DFT results

crystal; symmetry; case; method; remark; result
Sn3Ti2O10; Cmm2; -; r²SCAN; -; electronic contribution to the dielectric constant from r2SCAN 5.03
PtSe4; P21/c; hole carriers; HSE06 with spin–orbit coupling; -; "maximum power factor divided by relaxation time at room temperature 4.1 ×10¹⁰ W/(m K² s); maximum power factor divided by relaxation time at 600 K 12 ×10¹⁰ W/(m K² s); maximum power factor divided by relaxation time at 900 K 21 ×10¹⁰ W/(m K² s)"
SrBiO2F; P21/m; -; r²SCAN; -; "vibrational free energy at 50 K 45 meV atom⁻¹; vibrational free energy at 100 K 42 meV atom⁻¹; vibrational free energy at 200 K 26 meV atom⁻¹; vibrational free energy at 298 K 0.0 meV atom⁻¹; vibrational free energy at 600 K -117 meV atom⁻¹; vibrational free energy at 1000 K -331 meV atom⁻¹"
LiEuB3S6; Cc; -; r²SCAN; -; volume 20.6 Å3/atom
claudetite II (arsenic trioxide); P21/c; conduction electrons; r2SCAN with spin–orbit coupling; -; "Seebeck coefficient at 900 K and a carrier concentration of 1e+18 cm⁻³ -741 μV/K; Seebeck coefficient at 900 K and a carrier concentration of 1e+19 cm⁻³ -543 μV/K; Seebeck coefficient at 900 K and a carrier concentration of 1e+20 cm⁻³ -346 μV/K; Seebeck coefficient at 900 K and a carrier concentration of 1e+21 cm⁻³ -162 μV/K"
La2Ir2Si; C2/c; -; r²SCAN; -; "reflectivity for light of wavelength 450 nm 48 %; reflectivity for light of wavelength 550 nm 47 %; reflectivity for light of wavelength 633 nm 50 %; reflectivity for light of wavelength 650 nm 51 %"
YLaO2H2; P-4m2; -; r²SCAN; -; "lowest zone-center optical phonon frequency (negative if imaginary) 96.54 cm-1; orientationally averaged electronic relative permittivity εr,∞ 4.487; zero-frequency electronic refractive index (directional average) 2.118; double refraction (ne − no) 0.006"
LuLaMgO4; Aem2; P = 6 GPa; HSE06@PBE; -; computed smallest direct gap 5.921 eV
Zn7Ni5Sc; Imm2; -; r²SCAN; -; "Sc 3d contribution to N(EF) in states per eV per Sc atom 0.88; Ni 3d contribution to N(EF) in states per eV per Ni atom 0.49; Zn 3d contribution to N(EF) in states per eV per Zn atom 0.011"
SnPbSSe; R-3m; biaxially strained by -2% in the (0001) plane; PBEsol; -; "ΔE vs. the undeformed cell 5.265 meV atom⁻¹; average in-plane stress (tensile positive) -1.645 GPa"
melt-quenched amorphous Sb–Se (7 at.% Sb and 93 at.% Se); -; -; r2SCAN+rVV10; -; "gravimetric density 4.345 g/cm3; Young modulus 11.940 GPa; mean bond length 2.418 Å"
Zr2TiHfO2; P1; -; PBEsol+DMFT; -; "max. long-lived d moment (PM state) 0.088 Bohr magnetons; max. instantaneous d moment 1.514 Bohr magnetons; mass enhancement factor 1.074"
InCu2BSe4; I-42m; -; r²SCAN; -; net magnetization 0.00 μB per atom
UCd2Na3O6; C2/m; -; r2SCAN+U; -; "ΔE_hull 1 meV atom⁻¹; volumetric mass density 6.55 g/cm3"
CuMg2InSe4; Cm; -; r2SCAN+rVV10 shifted to the HSE06 gap; -; "refractive index for 589 nm light polarised parallel to the b-axis 2.40; refractive index at 589 nm normal to the bc plane 2.45; refractive index for 589 nm light polarised parallel to the c-axis 2.70"
LiLaS2; P21/c; at 300 K; r²SCAN; -; "percentage ratio of third-order to harmonic forces under classical thermal sampling 19; % of heat-carrying phonon scattering from 4ph processes 7; percentage of κ_lat carried by phonon coherences 17"
YCrO3; Pnma; -; Boltzmann equation in r2SCAN+U; without scattering by spins; "ratio of κph along the most conductive direction to that along the least conductive (300 K, Boltzmann equation, r²SCAN+U) 1.01; lattice thermal conductivity along the least conductive direction at room temperature (BTE, r2SCAN+U) 9.55 W/(m K); mean phonon thermal conductivity κph at room temperature calculated using r2SCAN with a Hubbard U correction 9.60 W/(m K)"
Ag2SnSe2; R-3m; -; r²SCAN; -; "mean atoms-in-molecules (AIM) basin volume for Ag 19.4 Å^3; mean atoms-in-molecules (AIM) basin volume for Sn 22.8 Å^3; mean atoms-in-molecules (AIM) basin volume for Se 26.4 Å^3"
InZn2AgTe4; I-42m; -; r2SCAN+rVV10, averaged at 300 K; -; mean hole effective mass mh* 0.48 m_e
SrAuSbSe3; P21/m; -; r2SCAN+rVV10; -; "C_abs/V of a small sphere in water (400–700 nm) 6.5 μm²/μm³; C_abs/V of a small sphere in water (700–1350 nm) 2.5 μm²/μm³"
Nb6FePd; I4/mmm; -; r2SCAN with spin–orbit coupling; -; "orbital contribution to the Pd magnetic moment with spins oriented along the c axis 0.004 Bohr magnetons; μ_orb of Fe (spins ∥ a) 0.054 Bohr magnetons; μ_orb of Pd (spins ∥ a) 0.005 Bohr magnetons"
SnMnAgS4; Imma; (011) surface plane, terminated by half a plane of Sn, with Ag beneath, from the bulk band edges; HSE06; -; surface EA 5.19 eV
AlCu2Y; P63/mmc; -; r²SCAN; -; "Al-site Vzz 3.20 ×10²¹ V/m²; asymmetry parameter η of the Al EFG tensor 0.00; Al quadrupolar coupling magnitude 11.3 MHz; highest ν_NQR(Al) 3.40 MHz"
AuAs2; C2/c; -; r²SCAN; -; "11 component of the elastic stiffness tensor in Voigt notation 66.5 GPa; 12 component of the elastic stiffness tensor in Voigt notation 63.9 GPa; 13 component of the elastic stiffness tensor in Voigt notation 61.9 GPa; 22 component of the elastic stiffness tensor in Voigt notation 161 GPa; 23 component of the elastic stiffness tensor in Voigt notation 84.9 GPa; 33 component of the elastic stiffness tensor in Voigt notation 99.7 GPa"
Ta5Ge3; I4/mcm; -; r²SCAN; -; "tantalum phonon band centre 133 cm-1; germanium phonon band centre 205 cm-1"
crystalline Mo3Os on a-HfO2; -; -; r²SCAN; a learned potential made the glass; "electrode work function (WF) after interface cleavage 4.023 eV; unrelaxed W_sep 2.971 J m⁻²"
In2AlTe4; I-4; -; PBEsol; -; volume 34.6 Å3/atom
ScCsS2; R-3m; -; LAK; -; average electron effective mass 0.54 m_e
C12H12Br2Cl2CuN2; P-1; -; r2SCAN+rVV10; -; "hole effective density of states (Nv) at room temperature 9.6e+20 cm⁻³; valence-band separation Ev1 − Ev2 within the VBM spin channel 0.63 eV; absolute energy difference between the majority- and minority-spin VBMs 0.58 eV"
SnSi2Ge3; Cm; biaxially strained by +1% in the (001) plane; r²SCAN; -; lowest zone-center optical phonon frequency (negative if imaginary) 73.74 cm-1
dysprosium oxide (Dy2O3); P-3m1; evaluated at temperature T = 300 K; r²SCAN; -; "phonon frequency below which 50% of the heat is carried 70 cm-1; phonon frequency below which 90% of the heat is carried 311 cm-1"
CuNdS2; P21/c; Cl substituting for S, 4e site at (0.09, 0.73, 0.5), most favorable growth conditions for the defect; r2SCAN with HSE06 band edges; -; "formation energy at the VBM for charge state +1 -0.23 eV; formation energy at the VBM for charge state 0 1.82 eV"